DFT results

Q: What does r2SCANh give for Ag2SiS3 in Cmc21?
A: The unit cell volume is 512.4 Å³, the number of formula units Z is 4 and the volume per atom is 21.35 Å³.